Computed values

InCu<sub>2</sub>BSe<sub>4</sub> (space group I-4, No. 82), (101) surface plane by r2SCAN -> surface energy 0.3 J/m2
NiGe<sub>2</sub> (space group Fm-3m, No. 225), (331) surface plane, NSP calculation by r2SCAN -> surface energy 0.9 J/m2
NiIrScY (space group F-43m, No. 216), (110) surface plane, 11.6 Å thin film by PBEsol -> surface energy 1.4 J/m2
ZnCd<sub>2</sub>MgTe<sub>4</sub> (space group I-4, No. 82), (110) surface plane by r2SCAN+rVV10 -> surface energy 0.4 J/m2